Simulation summary

Within PBEsol+D3(BJ), Mg$_5$CdTe$_3$Se$_3$ (No. 25) is found to have a cell volume of 267.5 Å³ and a number of formula units Z of 1. Within r2SCAN, the lead cadmium sulfide Pb$_3$CdS$_4$ (No. 44) is found to have a cell volume V of 411.7 Å³ and a number of formula units Z of 2. the scandium lutetium oxide Sc$_3$LuO$_6$ (No. 156) was studied in PBEsol, where its unit-cell volume (Z = 1) equals 112.4 Å³ and its volume per atom equals 11.24 Å³. the Mg-Cu-Zn compound MgCuZn$_{11}$ (No. 12) was studied in r2SCAN, where its volume of the conventional unit cell (Z = 2) equals 381.7 Å³.